{"formula": "K2SrMo2O8", "sg": "R-3m, No. 166", "xc": "r2SCAN+rVV10", "formation energy [eV/atom]": -2.52}
{"formula": "C14H14N12O6Zn", "sg": "P-1, No. 2", "xc": "r2SCAN+rVV10", "formation energy [eV/atom]": -0.24}
{"formula": "RbK2OBr", "sg": "P4/mmm", "xc": "r2SCAN+rVV10", "avg. Bader charge (Rb) [e]": 0.78, "avg. Bader charge (K) [e]": 0.80, "avg. Bader charge (O) [e]": -1.52, "avg. Bader charge (Br) [e]": -0.85}
{"formula": "NiAs-type PdSb", "xc": "r2SCAN", "superconducting gap Δ [meV]": 0.15, "superconducting gap spread [%]": 81, "London penetration depth λ_L [nm]": 36, "SC coherence length (ξ) [nm]": 870, "electronic specific heat coefficient γ including electron-phonon enhancement [mJ/(K² mol of formula units)]": 3.1, "N_↑(E_F) + N_↓(E_F) [per eV per atom]": 0.42}
{"formula": "CsNaTe", "sg": "P4/nmm, No. 129", "case": "interstitial Te (Te_i)", "xc": "r2SCAN+rVV10 with HSE06 band edges", "remark": "further charges may be stable", "ZPL position for hole capture by a center of charge -2 [eV]": 2.21, "relaxation energy E_rel (hole capture, initial charge -2) [eV]": 0.66, "mean phonon energy of the q → q + 1 hole-capture transition with q = -2 [meV]": 11, "lower bound on the HR factor for hole capture at charge -2": 60.9, "crossing-point barrier for nonradiative multiphonon hole capture by the center in charge state -2 [eV]": 0.90, "PL peak position for radiative hole capture by the -2 charge state [eV]": 1.55}
{"formula": "CaCuScTeS2", "sg": "Cmcm, No. 63", "xc": "r2SCAN", "convex hull distance ΔE_hull [meV/atom]": 92, "cohesive energy (E_coh) [eV/atom]": 4.61, "volumetric mass density [g/cm^3]": 4.16, "formation energy E_f calculated with spin–orbit coupling (SOC) [eV/atom]": -1.572}
{"formula": "In2SeS2", "sg": "R-3m, No. 166", "xc": "r2SCAN+rVV10", "volumetric mass density [g/cm^3]": 5.30, "cohesive energy (E_coh) [eV/atom]": 3.52}
{"formula": "AlPt2Si2", "sg": "C2/m", "xc": "PBEsol", "minimum optical phonon frequency ω_min at the Γ point (imaginary modes negative) [1/cm]": 52.46}
{"formula": "ordered MgS0.6Se0.4", "sg": "I-4m2, No. 119", "xc": "PET-OMat-S (machine-learned potential)", "remark": "without LO-TO splitting", "highest phonon wavenumber at q = 0 (without LO–TO splitting) [1/cm]": 379}
{"formula": "CaNiIn4", "sg": "Cmcm, No. 63", "xc": "r2SCAN", "net spin moment [μB per atom]": 0.00}
{"formula": "film of orthorhombic BaGeO3(001) on trigonal AgScSe2(10-12)", "xc": "r2SCAN+rVV10 with HSE06 band edges", "valence band offset (film relative to the substrate) [eV]": -3.98, "conduction band offset (film relative to the substrate) [eV]": 0.18}
{"formula": "telluropalladinite (Pd9Te4)", "case": "(10-1) slab", "xc": "r2SCAN", "γ_surf [J m⁻²]": 0.76}